Computed values

formula, symmetry, system, theory, QP gap Eg from r2SCAN-based G0W0 [eV], spin-conserving Eg^dir (G0W0/r²SCAN) [eV], CBM exchange splitting ΔEex (G₀W₀/r²SCAN) [eV], energy separation between the spin-up and spin-down valence band maxima in single-shot GW starting from r2SCAN [eV]
SrPbLaFeO6, P2_1, start: r²SCAN, G0W0@r²SCAN, 2.10, 2.26, 0.00, 0.00